Computed values

| compound | functional | logarithmic mean energy of the phonons that couple in r2SCAN [meV] | London penetration depth without defects in r2SCAN [nm] | coherence length without defects in r2SCAN [nm] | spread of the superconducting gap over the Fermi surface in r2SCAN [%] | product of λ and the phonons' mean square energy in r2SCAN [meV²] |
|---|---|---|---|---|---|---|
| Chevrel phase CaMo6S8 | r2SCAN | 14.4 | 212 | 2 | 29 | 653 |